| crystal | space group | theory | result |
|---|---|---|---|
| intermetallic ZrOsSn | P-62m, No. 189 | r2SCAN | cell volume V (9 atoms) 170.2 Å³ |
| intermetallic Ca2MgZn3 | P4132, No. 213 | r2SCAN | unit cell volume 511.0 Å³; number of formula units Z 4; volume per atom 21.29 Å³ |
| intermetallic ZrTiAg8 | C2/m, No. 12 | HSE06 | unit cell volume 356.7 Å³; number of atoms in the cell 20; volume per atom 17.84 Å³ |
| thallium tin magnesium telluride (Tl2SnMg2Te4) | C2/m, No. 12 | PET-OMat-S (machine-learned potential) | volume of the conventional unit cell (18 atoms) 620.9 Å³; volume per atom 34.50 Å³ |
| Ge3 N8 Sn3 | R3, No. 146 | PET-OMat-S (machine-learned potential) | unit-cell volume (hexagonal axes, 42 atoms) 570.2 Å³ |
| galena (PbS) | Fm-3m | r2SCAN | unit cell volume 213.2 Å³; number of atoms in the cell 8 |
| As1 Au2 Ba2 Bi1 Pt2 Sb2 | Pm, No. 6 | r2SCAN | unit cell volume (10 atoms) 251.6 Å³ |
| Al1 As2 In3 Sb2 | R3m, No. 160 | BEEF-vdW | cell volume (hexagonal axes) 766.1 Å³; number of formula units Z 3 |
| Li2O | Fm-3m | PET-OMATPES (a learned potential that was trained on r2SCAN), at its own relaxed structure and not DFT's | unit cell volume 95.04 Å³; number of formula units Z 4 |
| SbBr3 | C2/m | PBE+D3(BJ) | volume of the unit cell 542.4 Å³; number of formula units Z 4 |
| strontium hafnate | Pnma, No. 62 | AM05 | cell volume V 271.0 Å³; number of atoms in the cell 20 |
| Mo1 O4 S4 W3 | Pm, No. 6 | LDA | unit cell volume 169.3 Å³; number of formula units Z 1 |
| CdSiP2 | I-42d | PBEsol | cell volume V 333.5 Å³; number of formula units Z 4 |
| Se3 Te2 Zn5 | R3m, No. 160 | r2SCAN | volume of the unit cell (hexagonal axes) 750.7 Å³; number of formula units Z 3 |
| molybdenum copper sulfide (MoCu3S4) | P-43m, No. 215 | PBEsol | cell volume V (8 atoms) 154.5 Å³ |
| As7 Ga5 In3 Sb1 | Pm, No. 6 | PBEsol | unit cell volume 407.9 Å³; number of atoms in the cell 16 |
| Ag2 Mg1 S4 Si1 | Pc, No. 7 | HSE06 | volume of the unit cell 350.9 Å³; number of formula units Z 2; volume per atom 21.93 Å³ |
| hexagonal MnPtGa | P63/mmc | SCAN | unit cell volume (6 atoms) 88.62 Å³ |
| lithium mercury nitride (Li4HgN2) | R-3m, No. 166 | LDA | volume of the conventional unit cell (hexagonal axes) 220.8 Å³; number of formula units Z 3 |
| Ga2SnI6 | R3 | r2SCAN+D3(BJ) | volume of the unit cell (hexagonal axes, 27 atoms) 1095 Å³ |
| sodium yttrium plutonium bromide (NaYPuBr6) | P-31c, No. 163 | r2SCAN+U | unit cell volume 614.9 Å³; number of atoms in the cell 18 |
| Zr3Ti2N5 | C2/m | r2SCAN | unit cell volume 223.0 Å³; number of atoms in the cell 20 |
| intermetallic TaIrPtAu | I-4m2, No. 119 | r2SCAN | volume of the unit cell (8 atoms) 126.2 Å³ |
| zirconium aluminum antimonide (Zr5AlSb3) | P63/mcm, No. 193 | r2SCAN | volume of the unit cell (Z = 2) 382.5 Å³; volume per atom 21.25 Å³ |